DFT results

Calculations on NiRh2Pt (space group P4/mmm) with DFT (r2SCAN) yield a real part ε1 of the complex permittivity for 633 nm light of -27 and an optical dielectric constant (imaginary part, 633 nm) of 28.